Calculated properties

When KSr2PuCl8 (potassium strontium plutonium chloride) in P2/m is calculated with r²SCAN+rVV10, the dNN(Pu–Cl) is 2.72 Å, the dNN(Sr–Cl) is 2.83 Å and the dNN(K–Cl) is 2.96 Å.
When p-type conduction in Sr2ScNbO6 (strontium scandium niobium oxide) in C2/m is calculated with HSE06 with spin–orbit coupling, the Seebeck coefficient α for a doping density of 1e+18/cm³ at 600 K is 801 μV/K, the Seebeck coefficient α for a doping density of 1e+19/cm³ at 600 K is 603 μV/K, the Seebeck coefficient α for a doping density of 1e+20/cm³ at 600 K is 406 μV/K and the Seebeck coefficient α for a doping density of 1e+21/cm³ at 600 K is 216 μV/K.
We ran r²SCAN with spin–orbit coupling on p-type conduction in BaSnS2 (barium tin sulfide) in P21/c and found that its largest ratio of power factor to scattering time at 300 K is 8.4 ×10¹⁰ W/(m K² s), its largest ratio of power factor to scattering time at 600 K is 20 ×10¹⁰ W/(m K² s) and its largest ratio of power factor to scattering time at 900 K is 26 ×10¹⁰ W/(m K² s).
We ran r2SCAN on Y2WCrSi2C in Cm and found that its average Bader charge of Y is 1.70 e, its average Bader charge of W is 0.15 e, its average Bader charge of Cr is 0.54 e, its average Bader charge of Si is -1.15 e and its average Bader charge of C is -1.80 e.
We ran r2SCAN on Sc2CuAl in Amm2 and found that its dNN(Cu–Al) is 2.57 Å, its dNN(Sc–Cu) is 2.86 Å and its dNN(Sc–Al) is 2.88 Å.
When Ti4SnS10 in C2/m (+2.4% biaxial strain in the (001) plane) is calculated with HSE06+D3, the calculated Eg^dir is 1.081 eV, the strain energy is 5.294 meV per atom and the average of the two in-plane principal stresses (tension taken as positive) is 1.879 GPa.
When a fcc Cu(100)/tetragonal BaHI(001) junction is calculated with r²SCAN+rVV10, the minimum interfacial distance is 2.65 Å and the interface dipole potential is 0.693 eV.
We ran r²SCAN with spin–orbit coupling on conduction-band electrons in K4ZnP2 (potassium zinc phosphide) in R-3m and found that its Seebeck coefficient α for a doping density of 1e+18/cm³ at 600 K is -431 μV/K, its Seebeck coefficient α for a doping density of 1e+19/cm³ at 600 K is -239 μV/K and its Seebeck coefficient α for a doping density of 1e+20/cm³ at 600 K is -86 μV/K.
When a (110)-oriented surface of Nb-Ir-Zn compound Nb3Ir4Zn in P4/mmm (6.1-Å-thick slab) is calculated with HSE06, the calculated band-gap energy is 0.00 eV.
When a H interstitial in ZnPdF6 (zinc palladium fluoride) in R-3 is calculated with DD-RSH-CAM, the (+/-) CTL above the VBM is 4.32 eV and the (+/-) CTL below the CBM is 2.40 eV.
We ran Boltzmann equation in r²SCAN on Ba2InO3F in P4/nmm and found that its r2SCAN BTE mode-averaged phonon linewidth normalized by frequency at 300 K is 8.93 %.
We ran r²SCAN+rVV10 on Sr5MnS6 (strontium manganese sulfide) in C2/m and found that its energy above the ground-state hull is 72 meV per atom, its E_coh per atom is 4.82 eV atom⁻¹ and its mass density is 3.72 g/cc.
We ran r2SCAN on Tl2PaF7 in C2/c (remark: without LO-TO splitting) and found that its highest phonon wavenumber at q = 0 (without LO–TO splitting) is 535 cm-1.
We ran r2SCAN on BaAl4S7 (barium aluminum sulfide) in Pmn21 (calculated at 300 K) and found that its lattice thermal conductivity along the a axis within a single 100 nm grain is 0.68 W/m-K, its grain-interior phonon thermal conductivity parallel to b at 100 nm grain size is 1.0 W/m-K and its κL ∥ c (within one 100 nm grain) is 1.4 W/m-K.
We ran PET-OMat-S (machine-learned potential) on a (10-10)-oriented surface of Ti6PtGe2 (titanium platinum germanide) in P-62m (12.4-Å-thick slab) and found that its surface energy γ is 1.94 J/m^2.
When the P–Ti complex (P_Si–Ti_Hf) in HfSiO4 in I41/amd is calculated with r2SCAN (remark: P_Si–Ti_Hf(-5) may not be converged), the (3-/5-) CTL above the VBM is 6.01 eV.